DFT results

r2SCAN+U gives NiSi₂O₅ [P1] a total magnetic moment per formula unit of 0.00 μB.